DFT results

Compound  Symmetry  Theory  Result
Na2CuF4  P2_1/c, #14  r²SCAN  cell volume V 176.7 Å³; number of formula units Z 2
Pb7S5Se2  C2/m, #12  GGA-PBEsol  conventional cell volume (Z = 2) 740.8 Å³
CrGa2  P6/mmm  GGA-PBEsol  unit cell volume (3 atoms) 43.45 Å³
BeHgCdSe3  Imm2  GGA-PBEsol  unit cell volume 289.2 Å³; number of formula units Z 2; volume per atom 24.10 Å³
InScO3  R3c, #161  GGA-PBEsol  unit cell volume (hexagonal axes) 365.9 Å³; number of formula units Z 6
CsCu2Cl3  Cmcm  SevenNet-l3i5 (machine-learned potential)  cell volume 654.8 Å³; number of formula units Z 4
Ni2CuSn  Amm2, #38  PET-OMat-S (machine-learned potential)  unit cell volume 213.2 Å³; number of atoms in the cell 16
Na2UGeTe4  P2/m, #10  r2SCAN+rVV10  unit cell volume (Z = 1) 245.0 Å³; volume per atom 30.63 Å³
Mg3Pt4Zn  P4/mmm  GGA-PBEsol  cell volume 119.5 Å³; number of formula units Z 1; volume per atom 14.94 Å³
Ti5In2  C2/m  GGA-PBEsol  cell volume V (14 atoms) 246.1 Å³
Ti2Sn2MoSe10  C2, #5  r2SCAN+rVV10  unit cell volume (Z = 2) 710.8 Å³
LaGa3Al  I4mm, #107  HSE  cell volume 208.0 Å³; number of atoms in the cell 10